Simulation summary

Within r2SCAN meta-GGA, SnAlPd₆ (P4/mmm, #123) is found to have a field gradient Vzz (Al) of -0.12 ×10²¹ V/m², a field gradient's asymmetry (Al) of 0.00, a quadrupole coupling size (Al) of 0.429 MHz, a highest NQR line (Al) of 0.129 MHz, a field gradient Vzz (Sn) of 1.68 ×10²¹ V/m² and a field gradient's asymmetry (Sn) of 0.00.